{"formula": "VInO2", "sg": "R-3m", "xc": "r²SCAN", "volume of the unit cell (hexagonal axes) [Å³]": 155.5, "number of atoms in the cell": 12, "volume per atom [Å³]": 12.96}
{"formula": "matlockite PbFCl", "xc": "PBEsol", "volume of the unit cell (6 atoms) [Å³]": 118.7}
{"formula": "RuPt₂AgRh₄", "sg": "R3̄m", "xc": "r²SCAN", "volume of the unit cell (hexagonal axes, Z = 3) [Å³]": 360.1}
{"formula": "Mn₂FeNbO₆", "sg": "R3", "xc": "r2SCAN+U", "volume of the unit cell (hexagonal axes) [Å³]": 335.4, "number of atoms in the cell": 30, "volume per atom [Å³]": 11.18}
{"formula": "Zr₂PdPt₃Si₄", "sg": "P4̄m2", "xc": "r²SCAN", "volume of the unit cell [Å³]": 161.9, "number of formula units Z": 1, "volume per atom [Å³]": 16.19}
{"formula": "L11 NiCu", "xc": "r²SCAN", "volume of the unit cell (hexagonal axes) [Å³]": 65.05, "number of atoms in the cell": 6}
{"formula": "Y₂Ge", "sg": "Amm2", "xc": "r²SCAN", "volume of the unit cell (Z = 10) [Å³]": 801.9}
{"formula": "CaPtGe", "sg": "Pnma", "xc": "r²SCAN", "volume of the unit cell (Z = 4) [Å³]": 235.3, "volume per atom [Å³]": 19.61}
{"formula": "BaRh", "sg": "P-3m1", "xc": "r²SCAN", "volume of the unit cell [Å³]": 230.8, "number of atoms in the cell": 6, "volume per atom [Å³]": 38.47}
{"formula": "SnZnO2", "sg": "I-42d", "xc": "SevenNet-0 (machine-learned potential)", "volume of the unit cell [Å³]": 255.5, "number of atoms in the cell": 16, "volume per atom [Å³]": 15.97}
{"formula": "SrCaRu2Pb4O12", "sg": "P-1", "xc": "SevenNet-l3i5 (machine-learned potential)", "volume of the unit cell [Å³]": 297.3, "number of formula units Z": 1}
{"formula": "LiMgPtSn", "sg": "F4̄3m", "xc": "PBEsol", "volume of the unit cell (Z = 4) [Å³]": 264.1}
{"formula": "CuSiP₂", "sg": "I4̄2d", "xc": "r²SCAN", "volume of the unit cell (16 atoms) [Å³]": 283.2}
{"formula": "NiAs-type beryllium selenide", "xc": "LDA", "volume of the unit cell (Z = 2) [Å³]": 56.76}
{"formula": "Ca₃Ag₂Ge₄", "sg": "C2/m", "xc": "r²SCAN", "volume of the unit cell (Z = 2) [Å³]": 398.7}
{"formula": "PbSi6", "sg": "R-3m", "xc": "r²SCAN", "volume of the unit cell (hexagonal axes) [Å³]": 444.1, "number of formula units Z": 3}
{"formula": "CdB2ZrS3O3", "sg": "P1", "xc": "HSE06", "volume of the unit cell (Z = 1) [Å³]": 176.7, "volume per atom [Å³]": 17.67}
{"formula": "In₄AlP₂As₃", "sg": "R3m", "xc": "MACE-MPA-0 (machine-learned potential)", "volume of the unit cell (hexagonal axes) [Å³]": 811.1, "number of formula units Z": 3, "volume per atom [Å³]": 27.04}
{"formula": "dicalcium silicate", "sg": "C2/c", "xc": "MACE-MPA-0 (machine-learned potential)", "volume of the unit cell [Å³]": 396.2, "number of atoms in the cell": 28}
{"formula": "Nb₂Mo", "sg": "Fmmm", "xc": "PBEsol", "volume of the unit cell (12 atoms) [Å³]": 200.1}
{"formula": "Tl₂SbTe", "sg": "Fm3̄m", "xc": "r²SCAN", "volume of the unit cell [Å³]": 484.5, "number of atoms in the cell": 16}
{"formula": "alpha-iron", "xc": "LDA", "remark": "doubtful: the cell isn't fully relaxed", "volume of the unit cell [Å³]": 20.95, "number of atoms in the cell": 2}
{"formula": "Er₃B₅O₁₂", "sg": "Pmna", "xc": "r²SCAN", "volume of the unit cell [Å³]": 731.2, "number of atoms in the cell": 80}
{"formula": "PtCu2", "sg": "Cmcm", "xc": "EAM (force field)", "volume of the unit cell [Å³]": 145.5, "number of atoms in the cell": 12}